Computed values

Calculations on barium niobium tungsten oxide (Ba4Nb2WO12) [R3m] with an optimally tuned hybrid (PBE-based, with a spin-orbit correction) yield a computed difference between the minimum direct gap and the fundamental gap with the optimally tuned hybrid functional of 0.00 eV.